Calculated properties

MgZnO2 (P3m1); DFT-LDA; unit cell volume: 45.39 Å³; number of formula units Z: 1
InAuEr (P-62m, No. 189); r2SCAN meta-GGA; unit cell volume: 199.5 Å³; number of atoms in the cell: 9
Na5Mn4FeO10 (R-3m); PBE+U; unit cell volume (hexagonal axes): 672.6 Å³; number of atoms in the cell: 60
Ba2SeH2 (I4/mmm, No. 139); AM05; unit cell volume: 235.9 Å³; number of formula units Z: 2
HgAgPtPd (I4/mmm, No. 139); r2SCAN meta-GGA; unit cell volume: 267.8 Å³; number of formula units Z: 4; volume per atom: 16.74 Å³
InZnFe12Ge2 (I4/mmm, No. 139); SevenNet-l3i5 (machine-learned potential); unit cell volume (Z = 2): 401.2 Å³
perovskite FeSrO3; rSCAN; unit cell volume (Z = 1): 55.98 Å³
V2W15P3 (Amm2); r2SCAN meta-GGA; unit cell volume (Z = 2): 610.0 Å³; volume per atom: 15.25 Å³
AgCsF4 (I4/mcm, No. 140); r2SCAN meta-GGA; unit cell volume: 497.8 Å³; number of atoms in the cell: 24; volume per atom: 20.74 Å³
Hf3Sr2BaO9 (P-3m1, No. 164); DFT (PBEsol); unit cell volume (15 atoms): 208.7 Å³
HfTiSr2O6 (Fm-3m, No. 225); SevenNet-l3i5 (machine-learned potential); unit cell volume: 527.8 Å³; number of formula units Z: 4; volume per atom: 13.20 Å³
BaCd2Sb (P4mm); r2SCAN meta-GGA; unit cell volume (Z = 1): 132.2 Å³